Computed values

Cu4RbBr7 (Pmn2_1) by HSE06 hybrid DFT => largest absolute integrated magnetization in any Cu atomic sphere 0.35 Bohr magnetons, largest absolute integrated magnetization in any Br atomic sphere 0.12 Bohr magnetons
Cr2FeFrO8 (P-3) by HSE06 hybrid DFT => largest absolute integrated magnetization in any Fe atomic sphere 4.04 Bohr magnetons
MoOBr3 (P2_1/c) by HSE06 hybrid DFT => largest absolute integrated magnetization in any Mo atomic sphere 0.40 Bohr magnetons
SrN (C2/m) by HSE06 hybrid DFT => largest absolute integrated magnetization in any N atomic sphere 0.26 Bohr magnetons
RbMnBr3 (P63cm) by HSE06 hybrid DFT => largest absolute integrated magnetization in any Mn atomic sphere 4.53 Bohr magnetons [lab value: RbMnBr3 (CsNiCl3 type, P63/mmc): ordered moment 3.6 μB (for Mn, extrapolated to 0 K, neutron diffraction)]
FeNpTiO6 (P42nm) by HSE06 hybrid DFT => largest absolute integrated magnetization in any Fe atomic sphere 4.10 Bohr magnetons, largest absolute integrated magnetization in any Np atomic sphere 1.73 Bohr magnetons, largest absolute integrated magnetization in any O atomic sphere 0.12 Bohr magnetons
VPb2RbCl8 (P2/m) by HSE06 hybrid DFT => largest absolute integrated magnetization in any V atomic sphere 1.76 Bohr magnetons
K2Fe2O9As2 (Pnma) by HSE06 hybrid DFT => largest absolute integrated magnetization in any Fe atomic sphere 3.99 Bohr magnetons, largest absolute integrated magnetization in any O atomic sphere 0.14 Bohr magnetons
NiKBr3 (Pnma) by HSE06 hybrid DFT => largest absolute integrated magnetization in any Ni atomic sphere 1.65 Bohr magnetons, largest absolute integrated magnetization in any Br atomic sphere 0.13 Bohr magnetons
PdCu2TlCl8 (P-1) by HSE06 hybrid DFT => largest absolute integrated magnetization in any Cu atomic sphere 0.33 Bohr magnetons, largest absolute integrated magnetization in any Cl atomic sphere 0.10 Bohr magnetons
Ir2YbSr7O12 (R32) by HSE06 hybrid DFT => largest absolute integrated magnetization in any Yb atomic sphere 0.97 Bohr magnetons, largest absolute integrated magnetization in any Ir atomic sphere 0.25 Bohr magnetons
Ti3NSe3 (P2_1/m) by HSE06 hybrid DFT => largest absolute integrated magnetization in any Ti atomic sphere 0.48 Bohr magnetons
Mn3O2F4 (Pmn2_1) by HSE06 hybrid DFT => largest absolute integrated magnetization in any Mn atomic sphere 4.10 Bohr magnetons, largest absolute integrated magnetization in any F atomic sphere 0.11 Bohr magnetons
Ce2W3O12 (C2/c) by HSE06 hybrid DFT => largest absolute integrated magnetization in any Ce atomic sphere 0.94 Bohr magnetons
WScSr2O6 (R-3) by HSE06 hybrid DFT => largest absolute integrated magnetization in any W atomic sphere 0.41 Bohr magnetons
Ca2MnO3 (Immm) by HSE06 hybrid DFT => largest absolute integrated magnetization in any Mn atomic sphere 4.32 Bohr magnetons
CuTlAsO4 (C2/c) by HSE06 hybrid DFT => largest absolute integrated magnetization in any Cu atomic sphere 0.74 Bohr magnetons
Co3Se8 (R-3) by HSE06 hybrid DFT => largest absolute integrated magnetization in any Co atomic sphere 0.75 Bohr magnetons, largest absolute integrated magnetization in any Se atomic sphere 0.11 Bohr magnetons
Na2CaLaF8 (Pmmm) by HSE06 hybrid DFT => largest absolute integrated magnetization in any F atomic sphere 0.35 Bohr magnetons
NbMnMg30O32 (P4/mmm) by HSE06 hybrid DFT => largest absolute integrated magnetization in any Mn atomic sphere 4.21 Bohr magnetons, largest absolute integrated magnetization in any Nb atomic sphere 1.44 Bohr magnetons
Ce3Na5Te8 (R-3m) by HSE06 hybrid DFT => largest absolute integrated magnetization in any Ce atomic sphere 1.00 Bohr magnetons, largest absolute integrated magnetization in any Te atomic sphere 0.22 Bohr magnetons
RhZnSr2O5 (Cmc2_1) by HSE06 hybrid DFT => largest absolute integrated magnetization in any Rh atomic sphere 0.55 Bohr magnetons, largest absolute integrated magnetization in any O atomic sphere 0.14 Bohr magnetons
MnCuCs2Cl6 (P4/nmm) by HSE06 hybrid DFT => largest absolute integrated magnetization in any Mn atomic sphere 4.34 Bohr magnetons, largest absolute integrated magnetization in any Cu atomic sphere 0.60 Bohr magnetons
Ce5LaN6 (C2/m) by HSE06 hybrid DFT => largest absolute integrated magnetization in any Ce atomic sphere 0.87 Bohr magnetons